Calculated properties

* F$_6$K$_2$Sn (Fm$\bar{3}$m): PBE unit cell volume 671.8 Å³, number of formula units Z 4
* Sr2AlBiO6 (P4/mmm): MACE-MPA-0 (machine-learned potential) unit cell volume 134.8 Å³, number of atoms in the cell 10, volume per atom 13.48 Å³
* C$_5$Ge$_3$Si$_5$Sn$_3$ (R3m): PBE unit cell volume (hexagonal axes) 801.2 Å³, number of formula units Z 3
* AgIrS$_3$Sn (Cmcm): r2SCAN unit cell volume 505.7 Å³, number of formula units Z 4
* SiTi (P6$_3$/mmc): PBEsol unit cell volume 80.16 Å³, number of atoms in the cell 4
* Np4O4IBr3 (I4mm): rev-vdW-DF2 unit cell volume 511.7 Å³, number of formula units Z 2
* MgZnBe2Se4 (Pmn21): r2SCAN unit cell volume 330.6 Å³, number of formula units Z 2
* WRh2Cu (Fmmm): PBEsol (remark: doubtful: it relaxed to a cell whose proportions differ from the given one's by over 8%) unit cell volume (16 atoms) 215.4 Å³
* C$_6$H$_8$As$_2$O$_4$ (P2$_1$/c): vdW-DF3-opt2 unit cell volume 432.1 Å³, number of formula units Z 2
* Nb$_4$Pd$_4$Pt$_3$ (C2/m): r2SCAN unit cell volume 348.7 Å³, number of atoms in the cell 22
* CuLaSn$_3$ (I4mm): PET-OMAD-S (machine-learned potential) (remark: doubtful: it relaxed to a cell whose proportions differ from the given one's by over 8%) unit cell volume (10 atoms) 243.8 Å³, volume per atom 24.38 Å³
* F$_6$K$_2$Ni (Fm$\bar{3}$m): r²SCAN+U unit cell volume 519.5 Å³, number of formula units Z 4
* IrLaRhSi$_2$ (I$\bar{4}$m2): r2SCAN unit cell volume 176.4 Å³, number of formula units Z 2
* BLaLu$_3$ (Pm$\bar{3}$m): MACE-MPA-0 (machine-learned potential) unit cell volume 133.4 Å³, number of atoms in the cell 5
* Cu$_3$FeO$_9$Sc$_4$ (P$\bar{6}$m2): r²SCAN+U unit cell volume (17 atoms) 210.8 Å³, volume per atom 12.40 Å³
* Ta2O5 (Pmma): PBEsol unit cell volume (14 atoms) 174.0 Å³